{"compound": "Sc3Mg2In", "space_group": "P-3m1", "system": "(10-12)-oriented surface, Sc3Mg2In termination above Sc3Mg2In", "method": "DFT-r2SCAN", "mean of the two principal surface stresses (tension positive) [N/m]": 0.6}
{"compound": "SnSO4", "space_group": "Pnma", "system": "(001) surface, ending in 2 O over Sn and S", "method": "r2SCAN+rVV10", "mean of the two principal surface stresses (tension positive) [N/m]": -0.2}
{"compound": "MnFe2Ge2", "space_group": "Pmma", "system": "(100)-oriented surface, half a layer of MnFe termination above FeGe2", "method": "DFT-r2SCAN", "mean of the two principal surface stresses (tension positive) [N/m]": 0.7}
{"compound": "RuAl6", "space_group": "Cmcm", "system": "(111)-oriented surface, Al termination above Al and 2 Al", "method": "DFT-r2SCAN", "mean of the two principal surface stresses (tension positive) [N/m]": 2.0}
{"compound": "MnAlSi", "space_group": "I4mm", "system": "(110)-oriented surface, MnAlSi termination above MnAlSi", "method": "DFT-r2SCAN", "mean of the two principal surface stresses (tension positive) [N/m]": 2.5}
{"compound": "zinc gallate", "space_group": "Imma", "system": "(011)-oriented surface, half a layer of Zn2Ga termination above O", "method": "DFT-r2SCAN", "mean of the two principal surface stresses (tension positive) [N/m]": -6.7}
{"compound": "ErBi2O4Cl", "space_group": "P4/mmm", "system": "(001) surface, ending in half a plane of Cl over Bi", "method": "DFT-r2SCAN", "remark": "4f levels left out", "mean of the two principal surface stresses (tension positive) [N/m]": 0.1}
{"compound": "PuIr2Si2", "space_group": "P4/nmm", "system": "(100)-oriented surface, PuIr2Si2 termination above PuIr2Si2", "method": "DFT-r2SCAN", "mean of the two principal surface stresses (tension positive) [N/m]": 2.3}
{"compound": "Sc2AuGa2", "space_group": "P4/mbm", "system": "(201)-oriented surface, Ga termination above Sc", "method": "DFT-r2SCAN", "mean of the two principal surface stresses (tension positive) [N/m]": 0.6}
{"compound": "USbTe", "space_group": "P4/nmm", "system": "(001)-oriented surface, Te termination above U", "method": "r2SCAN+rVV10", "mean of the two principal surface stresses (tension positive) [N/m]": 1.8}
{"compound": "NaCl-type tin(II) telluride", "system": "(111)-oriented surface, half a layer of Te termination above Sn", "method": "r2SCAN+rVV10", "mean of the two principal surface stresses (tension positive) [N/m]": 0.6}
{"compound": "stannite Cu2CdSnTe4", "system": "(101)-oriented surface, half a layer of Cd termination above Te", "method": "r2SCAN+rVV10", "mean of the two principal surface stresses (tension positive) [N/m]": -0.2}
{"compound": "CaMg5As4", "space_group": "P-3m1", "system": "(10-12)-oriented surface, Mg termination above Mg and As", "method": "DFT-r2SCAN", "mean of the two principal surface stresses (tension positive) [N/m]": 0.8}